PBE gives tetragonal Mn3IrPd2 intermetallic [P4/mmm] a crystal density of 11.08 g/cm3, an energy relative to competing phases of 25 meV per atom, a crystal binding energy relative to isolated atoms of 4.69 eV per atom and a density of states at the Fermi level of 0.65 per eV per atom.
PBE predicts that monoclinic potassium iron selenide KFeSe2 [C2/c] has a highest spin moment of any atom of 2.691 μ_B. Experimentally, it has an ordered moment of 3 μB (for Fe, moment perpendicular to chain).
r²SCAN gives orthorhombic InSiP2N5 [P2_12_12_1] a magnetic moment of 0.00 μB/atom.
PBE predicts that CuAu-ordered In0.5Ga0.5Sb [P-4m2] has a lowest ω_opt(Γ) (< 0 if imaginary) of 43.47 cm⁻¹.